First-principles data

According to r2SCAN+rVV10, Fd-3m ScNi2(111) on Pnna SnWO4(010) has a minimum distance across the interface d_min of 1.99 Å and an interfacial dipole of -0.955 eV.